We ran SevenNet-l3i5+D3(BJ) (machine-learned potential) on tetragonal ThZr₃N₄I₄ in I4mm, no. 107 and found that its volume of the conventional unit cell is 549.0 Å³, its number of atoms in the cell is 24 and its volume per atom is 22.88 Å³. We ran PET-OMat-S (machine-learned potential) on NiWO4 in P2/c and found that its volume of the conventional unit cell is 134.6 Å³, its number of atoms in the cell is 12 and its volume per atom is 11.21 Å³. When tetragonal KLaCo₃Ge₃ in P4/nmm, no. 129 is calculated with r²SCAN+rVV10, the volume of the conventional unit cell is 304.2 Å³, the number of atoms in the cell is 16 and the volume per atom is 19.01 Å³. We ran HSE on trigonal RbLi₂ScSb₂ in P-3m1, no. 164 and found that its volume of the conventional unit cell (6 atoms) is 162.2 Å³.